Calculated properties

r2SCAN+rVV10 run on wurtzite-stannite Ag₂HgSnSe₄ finished: cell volume (16 atoms) = 441.9 Å³
r2SCAN+rVV10 run on C7H11ClCuN2O (space group P-1) finished: volume of the conventional unit cell (Z = 2) = 425.0 Å³
PBEsol run on orthorhombic ZnGaAlO₄ (space group #74) finished: unit-cell volume (28 atoms) = 277.4 Å³
LDA run on rhombohedral Zn₂SSe (space group #160) finished: conventional cell volume (hexagonal axes) = 246.6 Å³, number of atoms in the cell = 12, volume per atom = 20.55 Å³
r2SCAN+rVV10 run on VAu5BeSb3 (space group P4/m) finished: volume of the unit cell (Z = 4) = 744.4 Å³
PBE run on monoclinic Ni₂GeSi (space group #11) finished: unit-cell volume = 104.0 Å³, number of formula units Z = 2
WC run on tetragonal AgZnCdTlS₄ (space group #82) finished: conventional cell volume = 380.8 Å³, number of atoms in the cell = 16
LDA run on hexagonal WMo₂Se₂Te₄ (space group #187) finished: conventional cell volume (Z = 1) = 208.9 Å³, volume per atom = 23.21 Å³
PBE run on CoAlSi (space group F-43m) finished: unit cell volume = 166.2 Å³, number of atoms in the cell = 12, volume per atom = 13.85 Å³
PET-MAD-S 1.6 (machine-learned potential) run on orthorhombic TiW₂Al₆ (space group #21) finished: unit cell volume = 279.1 Å³, number of atoms in the cell = 18
optB88-vdW run on orthorhombic Ba₂ZnAl (space group #44) finished: cell volume V (8 atoms) = 266.8 Å³, volume per atom = 33.35 Å³
PET-MAD-S 1.6+D3(BJ) (machine-learned potential) run on monoclinic Sc₄In₂GaAlN₈ (space group #8) finished: unit cell volume = 347.1 Å³, number of formula units Z = 2
vdW-DF3-opt1 run on cubic HfZr₃N (space group #221) finished: unit-cell volume (Z = 1) = 92.01 Å³, volume per atom = 18.40 Å³
r2SCAN run on BaAgBi (space group P-6m2) finished: conventional cell volume (Z = 1) = 101.8 Å³, volume per atom = 33.94 Å³
rev-vdW-DF2 run on rhombohedral GeSb₂S₄ (space group #160) finished: unit cell volume (hexagonal axes) = 487.7 Å³, number of atoms in the cell = 21
r2SCAN run on cubic LaZrO₂ (space group #227) finished: unit cell volume = 907.5 Å³, number of atoms in the cell = 64